{"compound": "tetragonal LaY5Ag4", "space_group": "P4/mmm, no. 123", "method": "r2SCAN", "average Bader charge of La [e]": -0.26, "average Bader charge of Y [e]": 1.38, "average Bader charge of Ag [e]": -1.66}
{"compound": "cubic La4MgPt", "space_group": "F-43m, no. 216", "method": "r2SCAN", "average Bader charge of La [e]": 0.73, "average Bader charge of Mg [e]": -0.69, "average Bader charge of Pt [e]": -2.17}